Formula	Symmetry	Functional	Result
Bi5O2S5	C2/m	r2SCAN meta-GGA	C46 -5.5 GPa
neodymium lithium tetraphosphate	C2/c, No. 15	r2SCAN meta-GGA	C11 125 GPa; C12 14.7 GPa; C13 38.1 GPa; C22 130 GPa; C23 36.2 GPa; C33 112 GPa
Sr6Rh2Pt	P-31m, No. 162	r2SCAN meta-GGA	C11 45.0 GPa; C12 24.9 GPa; C13 22.4 GPa; C33 43.0 GPa; C44 15.1 GPa; C15 2.8 GPa
Zr4AuZn5	C2/m, No. 12	r2SCAN meta-GGA	C46 13.3 GPa
AgSO4·H2O	P-1, No. 2	r2SCAN meta-GGA	C44 14.6 GPa; C55 15.2 GPa; C66 25.0 GPa; C14 5.5 GPa; C15 0.6 GPa; C16 3.6 GPa
Pd8Ga2As	C2/m	r2SCAN meta-GGA	C46 11.3 GPa
Sr2CuO2F2	I4/mmm	r2SCAN meta-GGA	C11 183 GPa; C12 103 GPa; C13 50.6 GPa; C33 161 GPa; C44 42.5 GPa; C66 79.1 GPa
Ba8RhPd2Ag	P2/m, No. 10	r2SCAN meta-GGA	C44 9.8 GPa; C55 11.7 GPa; C66 8.2 GPa; C15 0.3 GPa; C25 0.6 GPa; C35 0.2 GPa
Ag2ZnGeSe4	I-4, No. 82	r2SCAN meta-GGA	C16 -0.3 GPa
Sc2VC2	C2/c, No. 15	r2SCAN meta-GGA	C44 90.6 GPa; C55 137 GPa; C66 95.2 GPa; C15 -20.1 GPa; C25 13.7 GPa; C35 -17.0 GPa
LaYBi2	R-3m	r2SCAN+rVV10	C11 98.3 GPa; C12 29.1 GPa; C13 42.1 GPa; C33 85.2 GPa; C44 47.4 GPa; C14 18.6 GPa
Sr2BN2F	Pnma	r2SCAN meta-GGA	C44 6.8 GPa; C55 39.1 GPa; C66 30.3 GPa
Ag4CdSi2S7	Cc, No. 9	r2SCAN meta-GGA	C11 74.3 GPa; C12 36.6 GPa; C13 47.4 GPa; C22 65.5 GPa; C23 41.2 GPa; C33 82.7 GPa
C15H12BrFN2O4	P1, No. 1	r2SCAN+rVV10	C44 3.5 GPa; C55 6.7 GPa; C66 5.2 GPa; C14 -0.8 GPa; C15 -2.0 GPa; C16 0.0 GPa
VMnIr2	P4/mmm, No. 123	r2SCAN meta-GGA	C11 354 GPa; C12 161 GPa; C13 190 GPa; C33 365 GPa; C44 170 GPa; C66 195 GPa
Ag4GaAl8	Pm	r2SCAN meta-GGA	C66 28.8 GPa; C35 10.0 GPa